r2SCAN meta-GGA gives Ag5 Ba2 S6 Tm1 (#12) a unit-cell volume (28 atoms) of 646.2 Å³ and a volume per atom of 23.08 Å³.
r2SCAN meta-GGA gives zinc-blende Si0.5Ge0.5 (#216) a unit-cell volume of 171.7 Å³ and a number of atoms in the cell of 8.
vdW-DF-cx gives Li2 Mo1 O6 Te1 (#14) a unit-cell volume of 484.8 Å³, a number of formula units Z of 4 and a volume per atom of 12.12 Å³.
GFN1-xTB (tight binding) predicts that fcc Sn has a unit-cell volume of 80.63 Å³ and a number of atoms in the cell of 4.
GGA-PBE gives As10 Fe10 Na1 Nd4 (#87) a unit-cell volume of 832.0 Å³, a number of formula units Z of 2 and a volume per atom of 16.64 Å³.
r2SCAN+rVV10+SOC gives In1 N2 Zn1 Zr4 (#187) a unit-cell volume (Z = 1) of 133.7 Å³.
r2SCAN meta-GGA gives Bi1 In2 (#194) a unit-cell volume (Z = 2) of 173.9 Å³.
r2SCAN meta-GGA gives monoclinic Cu2GeS3 a unit-cell volume of 438.3 Å³, a number of formula units Z of 4 and a volume per atom of 18.26 Å³.
PET-OMAD-S (machine-learned potential) predicts that Ag7 Pd1 (#25) has a unit-cell volume of 130.8 Å³, a number of atoms in the cell of 8 and a volume per atom of 16.34 Å³.
r2SCAN+U predicts that F4 Mn1 (#122) has a unit-cell volume (Z = 16) of 1731 Å³ and a volume per atom of 21.64 Å³.
PET-OMat-S (machine-learned potential) predicts that Al2 Co4 Ge1 In1 (#47) has a unit-cell volume of 101.9 Å³, a number of formula units Z of 1 and a volume per atom of 12.73 Å³.
r2SCAN meta-GGA predicts that Mg1 O2 Rb2 (#72) has a unit-cell volume (Z = 4) of 379.0 Å³ and a volume per atom of 18.95 Å³.
r2SCAN meta-GGA gives Ni7 Pt5 (#1) a unit-cell volume (Z = 1) of 154.3 Å³.
CHGNet 0.3.0 (machine-learned potential) predicts that Hf2 N3 Ti1 (#71) has a unit-cell volume (Z = 2) of 132.7 Å³.
rVV10 gives C12H12S4 (#14) a unit-cell volume (112 atoms) of 1126 Å³.
PET-OMAD-S+D3(BJ) (machine-learned potential) gives HgZnSe2 (P-3m1) a unit-cell volume of 189.2 Å³, a number of formula units Z of 2 and a volume per atom of 23.66 Å³.